Calculated properties

arsenic selenide [R3̄m] by r²SCAN+rVV10 -> crystallographic density D_x 5.56 g/cm³, energy relative to the most stable decomposition products 36 meV per atom, energy of cohesion 2.95 eV per atom; vs measured: As2Se3 (amorphous, glass): density 4.64 g/cm³; As2Se3 (phase not stated): cohesive energy 2.93 eV per atom (heats of formation)
NiTiZr [Imma] by DFT (r2SCAN) -> crystallographic density D_x 6.66 g/cm³, energy relative to the most stable decomposition products 57 meV per atom, energy of cohesion 5.27 eV per atom, DOS at the Fermi level 0.97 per eV per atom
SnAs2S [Pmn21] by r²SCAN+rVV10 -> crystallographic density D_x 5.19 g/cm³, energy relative to the most stable decomposition products 8 meV per atom, energy of cohesion 3.42 eV per atom
PtTl₄S₂Cl₂ [Pbam] by DFT (r2SCAN) -> crystallographic density D_x 8.10 g/cm³, energy relative to the most stable decomposition products 44 meV per atom, energy of cohesion 3.26 eV per atom
Li₃P₂ [Immm] by DFT-PBEsol -> crystallographic density D_x 1.86 g/cm³, DOS at the Fermi level 0.21 per eV per atom
double perovskite barium zinc tungstate by DFT (r2SCAN) -> crystallographic density D_x 7.67 g/cm³, energy relative to the most stable decomposition products -18 meV per atom
GaCo₂MnZr₂ [R3̄m] by DFT (r2SCAN) -> crystallographic density D_x 7.72 g/cm³, energy relative to the most stable decomposition products 111 meV per atom, energy of cohesion 4.80 eV per atom, DOS at the Fermi level 0.75 per eV per atom
AlCaSiH [P3m1] by DFT (r2SCAN) -> crystallographic density D_x 2.29 g/cm³, energy relative to the most stable decomposition products 5 meV per atom, energy of cohesion 3.64 eV per atom
IrOsYSi [F4̄3m] by r²SCAN+rVV10 -> crystallographic density D_x 13.10 g/cm³, energy relative to the most stable decomposition products 586 meV per atom, energy of cohesion 6.61 eV per atom
Mn₂BaTe₃ [Cmcm] by DFT (r2SCAN) -> crystallographic density D_x 5.65 g/cm³, energy of cohesion 3.62 eV per atom
NiSiO₆H₆ [R3] by r²SCAN+U+rVV10 -> crystallographic density D_x 3.30 g/cm³, energy relative to the most stable decomposition products 38 meV per atom
TlBiFe2O5 [P4/mmm] by r²SCAN+U -> crystallographic density D_x 8.39 g/cm³
Cs₃CoO₆ [Ima2] by r²SCAN+U -> crystallographic density D_x 3.58 g/cm³
GdCrC2 [Amm2] by DFT (r2SCAN) -> crystallographic density D_x 7.34 g/cm³, energy relative to the most stable decomposition products 83 meV per atom, energy of cohesion 5.90 eV per atom, DOS at the Fermi level 0.46 per eV per atom
Ir₂CaP₂ [P3₂21] by DFT-PBE -> crystallographic density D_x 8.90 g/cm³, energy relative to the most stable decomposition products -19 meV per atom, energy of cohesion 5.61 eV per atom
ReOF₂ [Cc] by DFT (r2SCAN) -> crystallographic density D_x 7.43 g/cm³, energy relative to the most stable decomposition products 102 meV per atom, energy of cohesion 4.97 eV per atom
Mo₂VCsO₈ [P3̄m1] by r²SCAN+U -> crystallographic density D_x 3.68 g/cm³, energy relative to the most stable decomposition products -2 meV per atom
GdH₂Br [R3̄m] by r²SCAN+rVV10 -> crystallographic density D_x 6.19 g/cm³, energy relative to the most stable decomposition products -18 meV per atom, energy of cohesion 3.85 eV per atom
SrNaN [P4₂/mmc] by DFT (r2SCAN) -> crystallographic density D_x 3.23 g/cm³, energy relative to the most stable decomposition products 243 meV per atom, energy of cohesion 2.76 eV per atom
potassium metagermanate [Cmc2₁] by DFT (r2SCAN) -> crystallographic density D_x 3.05 g/cm³, energy of cohesion 4.27 eV per atom; vs measured: K2GeO3 (phase not stated): density 3.4 g/cm³ (294.65 K)
karelianite (vanadium(III) oxide) by r²SCAN+U -> crystallographic density D_x 4.90 g/cm³, energy relative to the most stable decomposition products -37 meV per atom; vs measured: density 4.87 g/cm³ (corundum, given as specific gravity)
MoCaN₂ [P6₃/mmc] by DFT (r2SCAN) -> crystallographic density D_x 6.07 g/cm³, energy of cohesion 5.41 eV per atom
Fe₃CoO₆ [R32] by DFT (r2SCAN) -> crystallographic density D_x 5.56 g/cm³, energy relative to the most stable decomposition products 34 meV per atom, energy of cohesion 5.14 eV per atom
AcSCl [Pnma] by DFT (r2SCAN) -> crystallographic density D_x 5.94 g/cm³, energy relative to the most stable decomposition products 8 meV per atom, energy of cohesion 5.28 eV per atom
Cu₆Sr₂P₅ [I4/mmm] by DFT (r2SCAN) -> crystallographic density D_x 5.75 g/cm³, energy relative to the most stable decomposition products 13 meV per atom, energy of cohesion 3.91 eV per atom, DOS at the Fermi level 0.19 per eV per atom
thallium dihydrogen phosphate [P1] by optB86b-vdW -> crystallographic density D_x 4.63 g/cm³, energy relative to the most stable decomposition products 31 meV per atom; vs measured: TlH2PO4 (monoclinic, P21/c): density 4.726 g/cm³
rubidium germanium chloride [R3m] by DFT-PBEsol -> crystallographic density D_x 3.07 g/cm³
VRb₂F₆ [I4/mmm] by DFT-PBE -> crystallographic density D_x 3.30 g/cm³, energy relative to the most stable decomposition products -34 meV per atom, energy of cohesion 4.49 eV per atom
CaKPS₄ [P2₁] by DFT-PBE -> crystallographic density D_x 2.16 g/cm³, energy relative to the most stable decomposition products -46 meV per atom, energy of cohesion 3.79 eV per atom
Pt₂RhPa₃P₃ [P6̄m2] by DFT (r2SCAN) -> crystallographic density D_x 12.64 g/cm³, energy relative to the most stable decomposition products -1 meV per atom, energy of cohesion 6.36 eV per atom, DOS at the Fermi level 0.68 per eV per atom
Bi₂CaSrCs₂ [Pccm] by DFT-PBE -> crystallographic density D_x 4.59 g/cm³, energy relative to the most stable decomposition products -32 meV per atom, energy of cohesion 2.40 eV per atom
Mn₂BaS₃ [Cmcm] by DFT-PBE -> crystallographic density D_x 4.17 g/cm³, energy relative to the most stable decomposition products -22 meV per atom, energy of cohesion 4.33 eV per atom